Calculations on Co2 Cs2 O5 Rb4 (space group P42/mnm) with PBE+U yield a unit-cell volume of 617.2 Å³, a number of atoms in the cell of 26 and a volume per atom of 23.74 Å³. Calculations on Nb6 Ta1 Zn1 (space group Pm-3) with MACE-MPA-0 (machine-learned potential) yield a conventional cell volume (Z = 1) of 143.1 Å³ and a volume per atom of 17.89 Å³. Calculations on lanthanum trihydride (space group Fm-3m) with PET-OMat-S (machine-learned potential) yield a volume of the unit cell (16 atoms) of 172.8 Å³. With GGA-PBEsol, we obtain for Ca4 F2 O3 (space group C2/m) a conventional cell volume (Z = 2) of 270.8 Å³ and a volume per atom of 15.04 Å³. Calculations on Se2 Te2 V1 W1 (space group P3m1) with DFT-LDA yield a volume of the unit cell of 128.0 Å³, a number of atoms in the cell of 6 and a volume per atom of 21.34 Å³. With HSE, we obtain for In6 O12 Re1 (space group R-3) a unit cell volume (hexagonal axes) of 698.2 Å³, a number of atoms in the cell of 57 and a volume per atom of 12.25 Å³. Calculations on Hf3NbO8 (space group Cmmm) with PET-MAD-S 1.6 (machine-learned potential) yield a cell volume V (Z = 2) of 255.2 Å³. With r²SCAN, we obtain for Sr2YTaO6 (space group P21/c) a conventional cell volume (20 atoms) of 281.8 Å³. With rev-vdW-DF2, we obtain for WSn2S6 (space group C2/m) a unit cell volume of 402.6 Å³ and a number of atoms in the cell of 18. Calculations on As3 Bi1 Tl4 (space group Amm2) with r²SCAN yield a cell volume V of 532.7 Å³ and a number of formula units Z of 2. Calculations on Ag3 B1 Y1 (space group Pm-3m) with r²SCAN yield a volume of the conventional unit cell of 88.99 Å³ and a number of atoms in the cell of 5. Calculations on Lu4BiTa11O36 (space group P-1) with r²SCANh yield a volume of the conventional unit cell (52 atoms) of 633.4 Å³.